DFT results

r²SCAN+SOC run on Pt2CdZn in P4/mmm, holes (remark: The undoped crystal's own electrons and holes change the coefficient by 10 μV/K or more up to 10²¹ per cm³ at 300 K, up to 10²¹ at 600 K and up to 10²¹ at 900 K, and the second set's often at heavier doping and lower temperature too. Those values hang on the overlap, and on giving electrons and holes the same relaxation time) finished: Seebeck coefficient at 900 K (doping 1e+18 per cm³) = 0 μV/K, Seebeck coefficient at 900 K (doping 1e+19 per cm³) = 0 μV/K, Seebeck coefficient at 900 K (doping 1e+20 per cm³) = 0 μV/K, Seebeck coefficient at 900 K (doping 1e+21 per cm³) = 0 μV/K
r2SCAN run on YMg2Rh2 in P4/mbm finished: elastic constant (C11) = 174 GPa, elastic constant (C12) = 79.1 GPa, elastic constant (C13) = 60.6 GPa, elastic constant (C33) = 134 GPa, elastic constant (C44) = 40.8 GPa, elastic constant (C66) = 52.8 GPa
r2SCAN run on Sc2MnNi9 in P4/mmm finished: colour CIELAB (L*) = 82, colour CIELAB (a*) = -2, colour CIELAB (b*) = 2, colour CIELAB (C*) = 2
r²SCAN+rVV10 run on InSb(110) on top of CuInTe2(110) finished: work of separation = 0.99 J/m², shortest distance across = 2.52 Å, interface dipole = -0.19 eV
r2SCAN run on BaMg2PtGa in I4mm finished: mean Bader charge (Ba) = 1.22 e, mean Bader charge (Mg) = 1.39 e, mean Bader charge (Pt) = -2.43 e, mean Bader charge (Ga) = -1.57 e
HSE06 run on Fr2NaDyI6 in Fm-3m (remark: 4f levels left out) finished: calculated band gap = 4.22 eV
r²SCAN+U run on NiTiTeO6 in R3 finished: shear modulus = 96 GPa, Young's modulus = 237 GPa
r²SCAN+U run on La2NiIrO6 in P21/c finished: energy above hull = 0.0 meV/atom, density = 8.34 g/cm³, formation energy with spin-orbit coupling = -2.503 eV/atom
r2SCAN run on Sr3Ga2Ge3 in Cmcm finished: permittivity at 633 nm (ε1) = 11, permittivity at 633 nm (ε2) = 16
PET-OMAD-S (machine-learned potential) run on Ag4Al in Immm, external pressure of 5 GPa finished: lowest optical phonon at the zone centre (negative if imaginary) = 61.51 cm⁻¹
SCAN+rVV10 run on Nb3W2Mo in Amm2 finished: density of states within about 0.2 eV of the Fermi level = 0.607 states/eV per atom
r2SCAN run on MnNiP in Pnma finished: density = 6.72 g/cm³, energy above competing phases = -60 meV/atom, cohesive energy = 4.40 eV/atom, states at Fermi level = 0.42 per eV per atom
SOGGA11 run on C8H8BrNSe2 in P21 finished: mean electron mass = 3.10 electron masses
r²SCAN+rVV10 run on PbSnO3 in R-3 finished: shear modulus = 28 GPa, Young's modulus = 71 GPa
r²SCAN+D3(BJ) run on Sn3S5Se in P31m, +1.5% biaxial strain parallel to (0001), zero out-of-plane strain finished: energy relative to the unstrained cell = 5.264 meV/atom, mean in-plane stress, positive in tension = 2.301 GPa
r2SCAN run on La2Ir5Ga2 in R-3m finished: electrons per atom (filled shells, Ga 4s) = 1.1, band centre from the Fermi level (filled shells, Ga 4s) = -7.48 eV, electrons per atom (filled shells, Ga 4p) = 2.1, band centre from the Fermi level (filled shells, Ga 4p) = -3.98 eV